Calculated properties

MgMn2Ga2 (space group P4/mbm) was studied in r²SCAN, where its unsigned quadrupole coupling constant (QCC) of Mn equals 33.7 MHz, its highest nuclear quadrupole resonance frequency of manganese equals 8.99 MHz, its principal EFG component Vzz at the Ga site equals 3.26 ×10²¹ V/m², its asymmetry parameter of the electric field gradient at Ga equals 0.68, its unsigned quadrupole coupling constant (QCC) of Ga equals 13.5 MHz and its highest nuclear quadrupole resonance frequency of gallium equals 7.23 MHz.

PtPd2Ba2 (space group Immm, orthorhombic) was studied in r²SCAN, where its unsigned quadrupole coupling constant (QCC) of Pd equals 224 MHz and its highest nuclear quadrupole resonance frequency of palladium equals 65.6 MHz.

Within r²SCAN, Ni2TaB2 (space group I4/mmm, tetragonal) is found to have an unsigned quadrupole coupling constant (QCC) of Ni of 6.16 MHz, a highest nuclear quadrupole resonance frequency of nickel of 3.12 MHz, a principal EFG component Vzz at the B site of -0.20 ×10²¹ V/m², an asymmetry parameter of the electric field gradient at B of 0.06, an unsigned quadrupole coupling constant (QCC) of B of 0.196 MHz and a highest nuclear quadrupole resonance frequency of boron of 0.098 MHz.

Ca2Pb3As3O12Cl (space group P63/m, hexagonal) was studied in r²SCAN, where its unsigned quadrupole coupling constant (QCC) of Cl equals 0.125 MHz and its highest nuclear quadrupole resonance frequency of chlorine equals 0.063 MHz.

Within r²SCAN, PdPt2Ge (space group Fmmm, orthorhombic) is found to have an unsigned quadrupole coupling constant (QCC) of Ge of 29.5 MHz and a highest nuclear quadrupole resonance frequency of germanium of 4.90 MHz.

La8Sb3AsTe4 (space group R-3m, rhombohedral) was studied in r2SCAN+rVV10, where its unsigned quadrupole coupling constant (QCC) of As equals 7.56 MHz and its highest nuclear quadrupole resonance frequency of arsenic equals 3.78 MHz.

Within r²SCAN, NbV2B (space group Cmcm) is found to have an unsigned quadrupole coupling constant (QCC) of V of 3.36 MHz, a highest nuclear quadrupole resonance frequency of vanadium of 0.693 MHz, a principal EFG component Vzz at the B site of 0.24 ×10²¹ V/m², an asymmetry parameter of the electric field gradient at B of 0.76, an unsigned quadrupole coupling constant (QCC) of B of 0.239 MHz and a highest nuclear quadrupole resonance frequency of boron of 0.131 MHz.

Al4Ni2HfSc (space group Amm2, orthorhombic) was studied in r²SCAN, where its unsigned quadrupole coupling constant (QCC) of Hf equals 1497 MHz and its highest nuclear quadrupole resonance frequency of hafnium equals 310 MHz.

Within r²SCAN, AlNbTa2 (space group P4/mmm, tetragonal) is found to have an unsigned quadrupole coupling constant (QCC) of Nb of 17.0 MHz, a highest nuclear quadrupole resonance frequency of niobium of 2.83 MHz, a principal EFG component Vzz at the Al site of 0.90 ×10²¹ V/m², an asymmetry parameter of the electric field gradient at Al of 0.00, an unsigned quadrupole coupling constant (QCC) of Al of 3.19 MHz and a highest nuclear quadrupole resonance frequency of aluminum of 0.956 MHz.

Within r²SCAN, Hf2TaGe6 (space group C222) is found to have an unsigned quadrupole coupling constant (QCC) of Ta of 569 MHz and a highest nuclear quadrupole resonance frequency of tantalum of 122 MHz.

Al2PtCa (space group Cmcm, orthorhombic) was studied in r²SCAN, where its unsigned quadrupole coupling constant (QCC) of Al equals 10.0 MHz and its highest nuclear quadrupole resonance frequency of aluminum equals 3.00 MHz.

Within r²SCAN, HfSbH (space group P-6m2, hexagonal) is found to have an unsigned quadrupole coupling constant (QCC) of Sb of 27.6 MHz, a highest nuclear quadrupole resonance frequency of antimony of 8.27 MHz, a principal EFG component Vzz at the H site of -0.48 ×10²¹ V/m², an asymmetry parameter of the electric field gradient at H of 0.00, an unsigned quadrupole coupling constant (QCC) of H of 0.033 MHz and a highest nuclear quadrupole resonance frequency of hydrogen of 0.025 MHz.